amorphous InGaO3
functional: r2SCAN+rVV10
remark: a learned potential made the glass
vibrational entropy at 300 K: 2.53 k_B per atom
zero-point energy: 65.7 meV/atom

MgBe2P2 (space group P-3m1)
functional: r²SCAN
vibrational entropy (50 K): 2.5 J/(mol K)
vibrational entropy (100 K): 16.5 J/(mol K)
vibrational entropy (200 K): 56.5 J/(mol K)
vibrational entropy (298 K): 92.5 J/(mol K)
vibrational entropy (600 K): 169.5 J/(mol K)
vibrational entropy (1000 K): 231.0 J/(mol K)

Ag6ZnGa8 (space group R-3)
functional: r²SCAN
energy above hull: 104 meV/atom
cohesive energy: 2.67 eV/atom
states at Fermi level: 0.26 per eV per atom
unenhanced Sommerfeld coefficient: 9.3 mJ/(mol K²)
density: 7.72 g/cm³

amorphous SiAlBOx (Si:Al:B = 60:27:13)
functional: r2SCAN+rVV10
remark: a learned potential made the glass
vibrational entropy at 300 K: 1.70 k_B per atom
zero-point energy: 104 meV/atom